Cs2UO2F4 (C2/m, no. 12) by r²SCAN -> EFG Vzz (O) 1.16 ×10²¹ V/m², EFG asymmetry parameter η at the O site 0.13, magnitude of e²qQ/h at the O site 0.721 MHz, highest zero-field quadrupole resonance frequency of the O nuclei 0.215 MHz, EFG Vzz (F) -3.54 ×10²¹ V/m², EFG asymmetry parameter η at the F site 0.91
MgNiF4 (Cmmm) by r2SCAN+U -> EFG Vzz (Mg) 0.69 ×10²¹ V/m², EFG asymmetry parameter η at the Mg site 0.46, magnitude of e²qQ/h at the Mg site 3.30 MHz, highest zero-field quadrupole resonance frequency of the Mg nuclei 0.954 MHz, EFG Vzz (Ni) -1.08 ×10²¹ V/m², EFG asymmetry parameter η at the Ni site 0.25
TeI4 (I4_1/amd, no. 141) by r2SCAN+D3 -> volume 43 Å³ per atom
CaLa2InN (P4/mmm, no. 123) by r2SCAN+rVV10 -> bulk modulus 67 GPa
InAl2As3 (Imm2, no. 44), (001)-plane biaxial strain: -2.4% by GFN1-xTB (tight binding) (remark: without LO-TO splitting) -> top zone-centre optical mode 390 cm-1
BaCu4As2 (Cmmm, no. 65), (100)-plane biaxial strain: -1.2% by PET-OMAD-S (machine-learned potential) (remark: without LO-TO splitting) -> top zone-centre optical mode 259 cm-1
FeNi5 (C2/m, no. 12) by r²SCAN -> shear modulus μ 99.1 GPa, Young modulus 257 GPa, ν 0.30, mass density 9.01 g/cm³, hydrostatic bulk modulus 212 GPa, Ranganathan–Ostoja-Starzewski anisotropy index 1.1
MnFeO(BO3) (Pnma, no. 62) by r2SCAN+U -> average QTAIM charge of Mn 1.60 e, average QTAIM charge of Fe 1.91 e, average QTAIM charge of B 2.41 e, average QTAIM charge of O -1.48 e
Ag2HgGeS4 (I-42m, no. 121), F substitutional on S by HSE -> (+1/0) charge transition level above the VBM 1.22 eV, (+1/0) charge transition level below the CBM 0.01 eV
FrBiMgTe3 (P21/m) by r2SCAN+rVV10 -> ΔHf -0.8 eV/atom
Tl3NpSb2Te6 (C2/m, no. 12) by r2SCAN+rVV10 -> electron effective mass along a direction 11° from [10−1] 0.097 m_e, electron effective mass me* along the b direction 0.49 m_e, electron effective mass along a direction 15° from [101] 0.57 m_e
SrSnO3 (C2/c, no. 15) by r²SCAN (remark: elastically unstable) -> elastic modulus c46 16.0 GPa
W7Mo (Im-3m, no. 229), isolated Si solute atom by r²SCAN (remark: it replaces W; with a chemical potential of 0.0 eV for the replaced atom) -> heat of solution with respect to the pure elemental solute 0.24 eV
Sr2AlInSn3 (C2/m, no. 12), 2:2 superlattice by r²SCAN -> ΔHf -0.4 eV/atom
Ca2Fe2OS2F2 (I4/mmm) by PBEsol+DMFT -> theoretical bandgap energy 2.3 eV
RbAuH2F8 (C2/m) by r2SCAN+rVV10 -> electron DOS effective mass 8.0 m_e, effective conduction band density of states (300 K) 5.7e+20 cm^-3, E_CB2 − E_CB1 0.08 eV, valence-band hole effective mass 4.0 m_e, hole density-of-states effective mass 6.2 m_e, NV (300 K) 3.8e+20 cm^-3
TlBi3Te2I6 (P-1, no. 2) by r2SCAN+rVV10 -> theoretical bandgap energy 1.6 eV
Ag4AuZn2 (Pbam, no. 55) by r²SCAN -> color coordinate L* 91, a* (CIELAB colour) 1, CIE 1976 b* coordinate 6, chroma C* 6
Ca5In2P6 (Pbam, no. 55), temp. 300 K by r²SCAN -> wavenumber below which vibrational modes carry 50% of the heat current 48 cm-1, wavenumber below which vibrational modes carry 90% of the heat current 148 cm-1
HfZrNbN3 (P6_3mc, no. 186) by DFT-LDA -> ΔHf -2.0 eV/atom
C15 EuAl2 by r²SCAN -> interband ε2 at 0.5 eV 78, interband ε2 at 0.75 eV 67, interband ε2 at 1 eV 39, interband ε2 at 1.25 eV 25, interband ε2 at 1.5 eV 23, interband ε2 at 2 eV 20
Ca4HfZr3S12 (Pm, no. 6) by r²SCAN -> volume 22 Å³ per atom
film of cubic RbCl(100) on tetragonal AgYTe2(100) by r2SCAN+rVV10 -> work of separation (WoS) 0.127 J/m2, shortest nearest-neighbor distance across the interface 3.62 angstrom, interface dipole barrier -0.0779 eV
Fe3Al8 (C2/c, no. 15) by r²SCAN -> theoretical bandgap energy 0.0 eV